First-principles data

- orthorhombic BaGa2Te4 in #66: r2SCAN+rVV10 mean Bader effective charge QB of Ba 1.44 e, mean Bader effective charge QB of Ga 0.72 e, mean Bader effective charge QB of Te -0.72 e
- Y5IrSe4 in I4/mmm: r2SCAN mean Bader effective charge QB of Y 1.72 e, mean Bader effective charge QB of Ir -2.30 e, mean Bader effective charge QB of Se -1.57 e
- tetragonal BaKO4Os in #107: r2SCAN mean Bader effective charge QB of K 0.83 e, mean Bader effective charge QB of Ba 1.57 e, mean Bader effective charge QB of Os 2.31 e, mean Bader effective charge QB of O -1.18 e
- rhombohedral CrLa3Mn3O12Sr in #146: r2SCAN+U mean Bader effective charge QB of Sr 1.62 e, mean Bader effective charge QB of La 2.16 e, mean Bader effective charge QB of Mn 1.86 e, mean Bader effective charge QB of Cr 1.86 e, mean Bader effective charge QB of O -1.30 e
- monoclinic HO7P2Tl in #14: r2SCAN mean Bader effective charge QB of Tl 1.87 e, mean Bader effective charge QB of H 0.66 e, mean Bader effective charge QB of P 3.88 e, mean Bader effective charge QB of O -1.47 e
- Fe2CoNi8 in C2/m: r2SCAN mean Bader effective charge QB of Fe 0.47 e, mean Bader effective charge QB of Co 0.06 e, mean Bader effective charge QB of Ni -0.13 e
- rhombohedral P2ScY in #166: r2SCAN mean Bader effective charge QB of Y 1.83 e, mean Bader effective charge QB of Sc 1.73 e, mean Bader effective charge QB of P -1.78 e
- CuInGaO4 in R3m: r2SCAN+U mean Bader effective charge QB of Cu 1.22 e, mean Bader effective charge QB of In 1.97 e, mean Bader effective charge QB of Ga 1.95 e, mean Bader effective charge QB of O -1.28 e
- tetragonal Pd6SbV in #123: r2SCAN mean Bader effective charge QB of V 1.27 e, mean Bader effective charge QB of Pd -0.31 e, mean Bader effective charge QB of Sb 0.61 e
- monoclinic Ba2O10W3 in #12: r2SCAN+U mean Bader effective charge QB of Ba 1.66 e, mean Bader effective charge QB of W 2.96 e, mean Bader effective charge QB of O -1.22 e
- orthorhombic Ga3Rh2Y3 in #63: r2SCAN mean Bader effective charge QB of Y 1.64 e, mean Bader effective charge QB of Rh -1.44 e, mean Bader effective charge QB of Ga -0.68 e
- trigonal I6InScSn in #149: r2SCAN+rVV10 mean Bader effective charge QB of Sc 1.79 e, mean Bader effective charge QB of In 0.68 e, mean Bader effective charge QB of Sn 1.00 e, mean Bader effective charge QB of I -0.58 e
- MgZrCr in P4/nmm: r2SCAN mean Bader effective charge QB of Mg 0.31 e, mean Bader effective charge QB of Zr 0.14 e, mean Bader effective charge QB of Cr -0.45 e
- rhombohedral CuIn2O6Sb in #146: r2SCAN mean Bader effective charge QB of Cu 0.75 e, mean Bader effective charge QB of In 1.98 e, mean Bader effective charge QB of Sb 2.97 e, mean Bader effective charge QB of O -1.28 e
- orthorhombic Al2PtSc in #63: r2SCAN mean Bader effective charge QB of Sc 1.59 e, mean Bader effective charge QB of Pt -4.05 e, mean Bader effective charge QB of Al 1.23 e
- monoclinic AgBa5Pd in #11: r2SCAN mean Bader effective charge QB of Ba 0.70 e, mean Bader effective charge QB of Pd -1.76 e, mean Bader effective charge QB of Ag -1.74 e
- tetragonal Au4Ga3GeY2 in #115: r2SCAN mean Bader effective charge QB of Y 1.80 e, mean Bader effective charge QB of Au -1.15 e, mean Bader effective charge QB of Ga 0.30 e, mean Bader effective charge QB of Ge 0.09 e
- Na2H2Te in C2/c: r2SCAN mean Bader effective charge QB of Na 0.84 e, mean Bader effective charge QB of H -0.05 e, mean Bader effective charge QB of Te -1.57 e
- monoclinic BGe2Pt8 in #12: r2SCAN mean Bader effective charge QB of Pt -0.28 e, mean Bader effective charge QB of Ge 0.86 e, mean Bader effective charge QB of B 0.52 e
- tetragonal CoLa2NPd in #123: r2SCAN mean Bader effective charge QB of La 1.49 e, mean Bader effective charge QB of Co 0.01 e, mean Bader effective charge QB of Pd -1.39 e, mean Bader effective charge QB of N -1.61 e
- triclinic C2H7O2N3 in #2: r2SCAN+rVV10 mean Bader effective charge QB of C 0.33 e, mean Bader effective charge QB of H 0.25 e, mean Bader effective charge QB of O -0.63 e, mean Bader effective charge QB of N -0.39 e
- tetragonal Al4InPt3Y2 in #115: r2SCAN mean Bader effective charge QB of Y 1.77 e, mean Bader effective charge QB of Pt -3.18 e, mean Bader effective charge QB of In -0.62 e, mean Bader effective charge QB of Al 1.65 e
- monoclinic AgBa3Bi6Se13 in #11: r2SCAN+rVV10 mean Bader effective charge QB of Ag 0.46 e, mean Bader effective charge QB of Ba 1.46 e, mean Bader effective charge QB of Bi 1.13 e, mean Bader effective charge QB of Se -0.89 e
- trigonal Ga2PdPt2Y in #164: r2SCAN mean Bader effective charge QB of Y 1.87 e, mean Bader effective charge QB of Pd -0.29 e, mean Bader effective charge QB of Pt -1.35 e, mean Bader effective charge QB of Ga 0.56 e